First-principles data

Ba4 Bi3 O12 Zn1 (space group Im3̄m) by r²SCAN => electronic density of states at the Fermi level N(EF) 0.068 per eV per atom
Mo1 S2 Se2 Ta1 (space group P6̄m2) by r²SCAN+rVV10 => electronic density of states at the Fermi level N(EF) 0.38 per eV per atom
TiCoPtCu (space group Pmmm) by r²SCAN => electronic density of states at the Fermi level N(EF) 0.27 per eV per atom
Ir2 Ni1 Ru1 (space group Pmmm) by r²SCAN => electronic density of states at the Fermi level N(EF) 0.99 per eV per atom
Fe2 Ge4 Sc3 (space group P1̄) by r²SCAN => electronic density of states at the Fermi level N(EF) 0.40 per eV per atom
Cr3 Ir1 Zr2 (space group Cmcm) by r²SCAN => electronic density of states at the Fermi level N(EF) 0.76 per eV per atom
Ag1 Ga2 Y3 (space group P4/mmm) by r²SCAN => electronic density of states at the Fermi level N(EF) 0.64 per eV per atom
N3 Sc2 V4 Zn3 (space group C2/c) by r²SCAN => electronic density of states at the Fermi level N(EF) 0.52 per eV per atom
Co5 Ti4 Y1 (space group P4/mmm) by r²SCAN => electronic density of states at the Fermi level N(EF) 0.51 per eV per atom
Pt9 Sb2 Sc1 (space group P4/mmm) by r²SCAN => electronic density of states at the Fermi level N(EF) 0.42 per eV per atom
C1 Gd5 Ge3 (space group P6₃/mcm) by r²SCAN => electronic density of states at the Fermi level N(EF) 0.63 per eV per atom
Rh₂Cm₅O₁₂ (space group C2/m) by r²SCAN => electronic density of states at the Fermi level N(EF) 0.35 per eV per atom
Y4Zn2GaAl (space group R-3m) by r²SCAN => electronic density of states at the Fermi level N(EF) 0.56 per eV per atom
Pd1 Rh2 Sc4 Sn1 (space group R3̄m) by r²SCAN => electronic density of states at the Fermi level N(EF) 0.49 per eV per atom
Sc3Ru2Ge3 (space group Cmcm) by r²SCAN => electronic density of states at the Fermi level N(EF) 0.37 per eV per atom
As3 Fe4 Ge1 (space group Pm) by r²SCAN => electronic density of states at the Fermi level N(EF) 0.49 per eV per atom